Computed values

| crystal | symmetry | method | result |
|---|---|---|---|
| tetragonal Pb$_3$SnSe$_4$ | I4/mmm, tetragonal | MACE-MPA-0 (machine-learned potential) | cell volume V (Z = 2) 473.6 Å³; volume per atom 29.60 Å³ |
| tetragonal Hf$_2$ZrTiO$_8$ | P$\bar{4}$2m, tetragonal | revPBE | cell volume V 134.3 Å³; number of formula units Z 1 |
| monoclinic Sr$_3$Pd$_2$As$_2$ | C2/m, monoclinic | r2SCAN meta-GGA | cell volume V (Z = 2) 428.0 Å³; volume per atom 30.57 Å³ |
| rhombohedral Fe$_2$Co$_4$InSi | R$\bar{3}$m, rhombohedral | DFT (PBE) | cell volume V (hexagonal axes) 294.3 Å³; number of atoms in the cell 24 |